| Formula | Space group | Theory | Result |
|---|---|---|---|
| Y6Ge2BiTe3 | C2/m, no. 12 | r2SCAN+rVV10 | free-carrier plasma frequency 2.85 eV; rms Fermi velocity ⟨v_F²⟩^(1/2) 6.54 ×10⁵ m/s; ρ_0 × λ 40.4 ×10⁻¹⁶ Ω m²; lowest plasma frequency ω_p 2.55 eV; maximum plasma energy ħω_p 3.12 eV; product of resistivity and electron mean free path along the most favourable axis 34.6 ×10⁻¹⁶ Ω m² |
| TiTaN2 | P4/mmm | r²SCAN | free-carrier plasma frequency 9.57 eV; rms Fermi velocity ⟨v_F²⟩^(1/2) 9.20 ×10⁵ m/s; ρ_0 × λ 5.03 ×10⁻¹⁶ Ω m²; lowest plasma frequency ω_p 9.42 eV; maximum plasma energy ħω_p 9.65 eV; product of resistivity and electron mean free path along the most favourable axis 5.02 ×10⁻¹⁶ Ω m² |
| Zr5Ge2 | C2/c, no. 15 | r²SCAN | free-carrier plasma frequency 1.86 eV; rms Fermi velocity ⟨v_F²⟩^(1/2) 1.96 ×10⁵ m/s; ρ_0 × λ 29.9 ×10⁻¹⁶ Ω m²; lowest plasma frequency ω_p 1.74 eV; maximum plasma energy ħω_p 1.99 eV; product of resistivity and electron mean free path along the most favourable axis 26.7 ×10⁻¹⁶ Ω m² |
| Nb8PdGe2Sb4 | I-42m, no. 121 | r²SCAN | free-carrier plasma frequency 2.86 eV; rms Fermi velocity ⟨v_F²⟩^(1/2) 3.38 ×10⁵ m/s; ρ_0 × λ 21.9 ×10⁻¹⁶ Ω m²; lowest plasma frequency ω_p 2.82 eV; maximum plasma energy ħω_p 2.95 eV; product of resistivity and electron mean free path along the most favourable axis 19.4 ×10⁻¹⁶ Ω m² |
| Y3CoC4 | Immm | r²SCAN | free-carrier plasma frequency 2.15 eV; rms Fermi velocity ⟨v_F²⟩^(1/2) 2.72 ×10⁵ m/s; ρ_0 × λ 30.7 ×10⁻¹⁶ Ω m²; lowest plasma frequency ω_p 1.23 eV; maximum plasma energy ħω_p 2.52 eV; product of resistivity and electron mean free path along the most favourable axis 22.9 ×10⁻¹⁶ Ω m² |
| FeTi3S6 | R-3, no. 148 | r²SCAN | free-carrier plasma frequency 1.70 eV; rms Fermi velocity ⟨v_F²⟩^(1/2) 2.43 ×10⁵ m/s; ρ_0 × λ 44.7 ×10⁻¹⁶ Ω m²; lowest plasma frequency ω_p 1.18 eV; maximum plasma energy ħω_p 1.90 eV; product of resistivity and electron mean free path along the most favourable axis 37.0 ×10⁻¹⁶ Ω m² |
| MnPdAu2 | I-4m2, no. 119 | r²SCAN | free-carrier plasma frequency 6.32 eV; rms Fermi velocity ⟨v_F²⟩^(1/2) 9.49 ×10⁵ m/s; ρ_0 × λ 12.3 ×10⁻¹⁶ Ω m²; lowest plasma frequency ω_p 5.64 eV; maximum plasma energy ħω_p 7.49 eV; product of resistivity and electron mean free path along the most favourable axis 8.44 ×10⁻¹⁶ Ω m² |
| Zr2AuC | Cmcm, no. 63 | r²SCAN | free-carrier plasma frequency 3.32 eV; rms Fermi velocity ⟨v_F²⟩^(1/2) 3.29 ×10⁵ m/s; ρ_0 × λ 17.0 ×10⁻¹⁶ Ω m²; lowest plasma frequency ω_p 2.89 eV; maximum plasma energy ħω_p 3.85 eV; product of resistivity and electron mean free path along the most favourable axis 14.2 ×10⁻¹⁶ Ω m² |
| YSc4Zr | Amm2 | r²SCAN | free-carrier plasma frequency 2.18 eV; rms Fermi velocity ⟨v_F²⟩^(1/2) 2.05 ×10⁵ m/s; ρ_0 × λ 22.1 ×10⁻¹⁶ Ω m²; lowest plasma frequency ω_p 1.27 eV; maximum plasma energy ħω_p 2.52 eV; product of resistivity and electron mean free path along the most favourable axis 17.0 ×10⁻¹⁶ Ω m² |
| HfTi2 | P6/mmm, no. 191 | r²SCAN | free-carrier plasma frequency 2.60 eV; rms Fermi velocity ⟨v_F²⟩^(1/2) 2.96 ×10⁵ m/s; ρ_0 × λ 22.9 ×10⁻¹⁶ Ω m²; lowest plasma frequency ω_p 2.52 eV; maximum plasma energy ħω_p 2.74 eV; product of resistivity and electron mean free path along the most favourable axis 20.9 ×10⁻¹⁶ Ω m² |
| V6AuGa | Pm-3 | r²SCAN | free-carrier plasma frequency 2.06 eV; rms Fermi velocity ⟨v_F²⟩^(1/2) 1.41 ×10⁵ m/s; ρ_0 × λ 17.8 ×10⁻¹⁶ Ω m² |
| Ca3Mg3In2 | P-62m, no. 189 | r²SCAN | free-carrier plasma frequency 4.31 eV; rms Fermi velocity ⟨v_F²⟩^(1/2) 6.46 ×10⁵ m/s; ρ_0 × λ 18.1 ×10⁻¹⁶ Ω m²; lowest plasma frequency ω_p 3.38 eV; maximum plasma energy ħω_p 5.74 eV; product of resistivity and electron mean free path along the most favourable axis 11.0 ×10⁻¹⁶ Ω m² |
| MgRh4Zn2In | P4/mmm | r²SCAN | free-carrier plasma frequency 6.16 eV; rms Fermi velocity ⟨v_F²⟩^(1/2) 7.26 ×10⁵ m/s; ρ_0 × λ 9.78 ×10⁻¹⁶ Ω m²; lowest plasma frequency ω_p 6.13 eV; maximum plasma energy ħω_p 6.23 eV; product of resistivity and electron mean free path along the most favourable axis 9.71 ×10⁻¹⁶ Ω m² |
| LaPt2Ge2 | P4/nmm, no. 129 | r²SCAN | free-carrier plasma frequency 4.48 eV; rms Fermi velocity ⟨v_F²⟩^(1/2) 5.40 ×10⁵ m/s; ρ_0 × λ 14.0 ×10⁻¹⁶ Ω m²; lowest plasma frequency ω_p 2.10 eV; maximum plasma energy ħω_p 5.28 eV; product of resistivity and electron mean free path along the most favourable axis 10.2 ×10⁻¹⁶ Ω m² |
| CuAu3Zn4 | R-3m, no. 166 | r²SCAN | free-carrier plasma frequency 8.88 eV; rms Fermi velocity ⟨v_F²⟩^(1/2) 14.0 ×10⁵ m/s; ρ_0 × λ 8.92 ×10⁻¹⁶ Ω m²; lowest plasma frequency ω_p 8.50 eV; maximum plasma energy ħω_p 9.07 eV; product of resistivity and electron mean free path along the most favourable axis 8.54 ×10⁻¹⁶ Ω m² |
| 3R-La2Ni7 | - | r²SCAN | free-carrier plasma frequency 2.28 eV; rms Fermi velocity ⟨v_F²⟩^(1/2) 2.11 ×10⁵ m/s; ρ_0 × λ 21.8 ×10⁻¹⁶ Ω m²; lowest plasma frequency ω_p 1.67 eV; maximum plasma energy ħω_p 2.53 eV; product of resistivity and electron mean free path along the most favourable axis 18.2 ×10⁻¹⁶ Ω m² |
| Ba2NiSi3 | Fmmm | r²SCAN | free-carrier plasma frequency 2.69 eV; rms Fermi velocity ⟨v_F²⟩^(1/2) 3.11 ×10⁵ m/s; ρ_0 × λ 25.3 ×10⁻¹⁶ Ω m²; lowest plasma frequency ω_p 1.35 eV; maximum plasma energy ħω_p 3.19 eV; product of resistivity and electron mean free path along the most favourable axis 18.1 ×10⁻¹⁶ Ω m² |
| Cu6CoO8 | Fm-3m, no. 225 | r2SCAN+U | free-carrier plasma frequency 1.77 eV; rms Fermi velocity ⟨v_F²⟩^(1/2) 2.47 ×10⁵ m/s; ρ_0 × λ 44.2 ×10⁻¹⁶ Ω m²; degree of transport spin polarisation 100 % |
| Zr4Ru2In5 | P2/m, no. 10 | r²SCAN | free-carrier plasma frequency 2.99 eV; rms Fermi velocity ⟨v_F²⟩^(1/2) 3.57 ×10⁵ m/s; ρ_0 × λ 21.8 ×10⁻¹⁶ Ω m²; lowest plasma frequency ω_p 2.42 eV; maximum plasma energy ħω_p 3.48 eV; product of resistivity and electron mean free path along the most favourable axis 17.0 ×10⁻¹⁶ Ω m² |
| MnCuAu4 | P4/mmm, no. 123 | r²SCAN | free-carrier plasma frequency 5.92 eV; rms Fermi velocity ⟨v_F²⟩^(1/2) 8.47 ×10⁵ m/s; ρ_0 × λ 12.4 ×10⁻¹⁶ Ω m²; lowest plasma frequency ω_p 5.09 eV; maximum plasma energy ħω_p 6.29 eV; product of resistivity and electron mean free path along the most favourable axis 11.0 ×10⁻¹⁶ Ω m² |
| CrNi2Pd | P4/mmm, no. 123 | r²SCAN | free-carrier plasma frequency 3.88 eV; rms Fermi velocity ⟨v_F²⟩^(1/2) 3.06 ×10⁵ m/s; ρ_0 × λ 11.2 ×10⁻¹⁶ Ω m²; lowest plasma frequency ω_p 3.05 eV; maximum plasma energy ħω_p 4.23 eV; product of resistivity and electron mean free path along the most favourable axis 9.93 ×10⁻¹⁶ Ω m² |
| Ba6PS2At3 | C2/m, no. 12 | r2SCAN+rVV10 | free-carrier plasma frequency 2.59 eV; rms Fermi velocity ⟨v_F²⟩^(1/2) 4.77 ×10⁵ m/s; ρ_0 × λ 36.5 ×10⁻¹⁶ Ω m²; lowest plasma frequency ω_p 1.93 eV; maximum plasma energy ħω_p 2.90 eV; product of resistivity and electron mean free path along the most favourable axis 29.9 ×10⁻¹⁶ Ω m² |
| Li2IrGa | F-43m, no. 216 | r²SCAN | free-carrier plasma frequency 6.74 eV; rms Fermi velocity ⟨v_F²⟩^(1/2) 9.23 ×10⁵ m/s; ρ_0 × λ 10.1 ×10⁻¹⁶ Ω m² |
| Ru5Al4Ge | P4/mmm, no. 123 | r²SCAN | free-carrier plasma frequency 6.84 eV; rms Fermi velocity ⟨v_F²⟩^(1/2) 5.90 ×10⁵ m/s; ρ_0 × λ 7.35 ×10⁻¹⁶ Ω m²; lowest plasma frequency ω_p 5.95 eV; maximum plasma energy ħω_p 7.24 eV; product of resistivity and electron mean free path along the most favourable axis 6.55 ×10⁻¹⁶ Ω m² |